Computed values

Q: What does HSE06 give for Ca substituting for La in La4AgGa in P4/mcc (1 in 16)?
A: The near-Fermi-level density of states (DOS, window half-width ≈ 0.4 eV) is 0.999 states/eV per atom.

Q: What does rev-vdW-DF2 give for B8 aluminum arsenide (remark: doubtful)?
A: The near-Fermi-level density of states (DOS, window half-width ≈ 0.4 eV) is 0.290 states/eV per atom.